{"compound": "K2MgH4", "space_group": "No. 139", "system": "reaction: release_H2", "method": "the RPA on a reaction (on r2SCAN's orbitals)", "energy cost of H2 loss within the random-phase approximation (RPA) [eV per molecule]": 1.25}